Computed values

Calculations on Ni2SiO4 (Pnma) with r2SCAN yield a volume of the unit cell (Z = 4) of 281.4 Å³.